DFT results

crystal & symmetry & theory & result \\
\hline
Zr$_{4}$Fe$_{2}$Pt$_{2}$SbAs$_{3}$ & C2 & PBEsol & volume of the unit cell 437.9 Å³; number of formula units Z 2; volume per atom 18.25 Å³ \\
terbium metaborate & Pca2$_{1}$ & r²SCAN & volume of the unit cell (40 atoms) 338.0 Å³ \\
lithium calcium silicide (Li$_{2}$CaSi$_{3}$) & P6/mmm & PBEsol & volume of the unit cell 96.54 Å³; number of atoms in the cell 6 \\
W3PdGe2Si3 & Fmm2 & PET-MAD-S 1.6 (machine-learned potential) & volume of the unit cell 514.2 Å³; number of atoms in the cell 36; volume per atom 14.28 Å³ \\
Sc-Zr-Ni compound ScZr$_{5}$Ni$_{3}$ & Fmmm & r²SCAN & volume of the unit cell 1317 Å³; number of formula units Z 8 \\
SnSiGe$_{2}$ & Pmm2 & LDA & volume of the unit cell (4 atoms) 95.22 Å³ \\
CsAgF2 & P3121 & r²SCAN & volume of the unit cell (Z = 3) 270.5 Å³ \\
hafnium tantalum nitride (HfTa$_{2}$N) & P4/nmm & r²SCAN & volume of the unit cell 120.9 Å³; number of atoms in the cell 8; volume per atom 15.11 Å³ \\
sodium lithium nitride (NaLi$_{2}$N$_{9}$) & C2/m & PBEsol & volume of the unit cell 284.7 Å³; number of formula units Z 2; volume per atom 11.86 Å³ \\
Ge$_{9}$C & Cm & PBE & volume of the unit cell 434.5 Å³; number of formula units Z 2; volume per atom 21.73 Å³ \\
Y-Co-Ir-Pd compound Y$_{8}$Co$_{3}$IrPd$_{2}$ & Pm & PET-OMat-S (machine-learned potential) & volume of the unit cell (Z = 1) 311.8 Å³ \\
magnesium oxide & - & optB88-vdW & volume of the unit cell (8 atoms) 77.40 Å³; volume per atom 9.675 Å³ \\
ZrSiGe2 & Pmm2 & PBEsol & volume of the unit cell 202.1 Å³; number of atoms in the cell 8; volume per atom 25.27 Å³ \\
Mo-Ru-Pt-Al compound Mo$_{5}$RuPtAl & Pmm2 & rev-vdW-DF2 & volume of the unit cell (8 atoms) 121.0 Å³; volume per atom 15.12 Å³ \\
Sc-Fe-Ru-Ni compound Sc$_{3}$Fe$_{2}$Ru$_{6}$Ni & R$\bar{3}$m & PET-OMat-S (machine-learned potential) & volume of the unit cell (hexagonal axes, 36 atoms) 558.4 Å³ \\
Fe3Ni & P4/mmm & r²SCAN & volume of the unit cell (4 atoms) 46.36 Å³; volume per atom 11.59 Å³ \\
Zn$_{2}$PN$_{3}$ & Cmc2$_{1}$ & PBEsol & volume of the unit cell 249.8 Å³; number of formula units Z 4; volume per atom 10.41 Å³ \\
titanium iridium silicide (TiIrSi) & F$\bar{4}$3m & r²SCAN & volume of the unit cell 199.4 Å³; number of formula units Z 4 \\
MgSnGeSiN4 & P1 & PBE & volume of the unit cell (16 atoms) 206.7 Å³ \\
lanthanum gold telluride (LaAuTe$_{2}$) & Pm & r2SCAN+rVV10 & volume of the unit cell 121.3 Å³; number of formula units Z 1 \\
PbSi$_{8}$C & R3m & HSE06 & volume of the unit cell (hexagonal axes) 588.0 Å³; number of formula units Z 3 \\
LiNbO3-type magnesium titanate & R3c & rigid-ion Morse (force field) & volume of the unit cell (hexagonal axes) 308.6 Å³; number of formula units Z 6; volume per atom 10.29 Å³ \\
gold tungsten sulfide (Au$_{2}$WS$_{4}$) & I$\bar{4}$2m & r2SCAN+rVV10 & volume of the unit cell (Z = 2) 326.3 Å³; volume per atom 23.30 Å³ \\
cubic germanium telluride & - & CHGNet 0.3.0 (machine-learned potential) & volume of the unit cell 217.3 Å³; number of atoms in the cell 8; volume per atom 27.16 Å³ \\
LaGeSi & I$\bar{4}$m2 & LDA & volume of the unit cell (12 atoms) 259.5 Å³ \\
MgAuSb & F-43m & r2SCAN+SOC & volume of the unit cell 270.0 Å³; number of formula units Z 4 \\
In2AlGaSb4 & I-4 & PET-OMAD-S (machine-learned potential) & volume of the unit cell 504.8 Å³; number of atoms in the cell 16 \\
Mg2GeO4 & Fd-3m & MACE-MPA-0+D3(BJ) (machine-learned potential) & volume of the unit cell 574.7 Å³; number of atoms in the cell 56; volume per atom 10.26 Å³ \\
vanadium dioxyfluoride & Cc & r²SCAN & volume of the unit cell (16 atoms) 197.0 Å³ \\
Ta-W compound Ta$_{5}$W$_{4}$ & I4/mmm & r²SCAN & volume of the unit cell (Z = 2) 305.6 Å³; volume per atom 16.98 Å³ \\
yttrium ruthenium oxide (Y$_{2}$RuO$_{6}$) & P2$_{1}$/c & r²SCAN & volume of the unit cell (Z = 4) 446.8 Å³ \\
Ru-Pt compound RuPt & P$\bar{6}$m2 & r²SCAN & volume of the unit cell 28.95 Å³; number of formula units Z 1; volume per atom 14.48 Å³ \\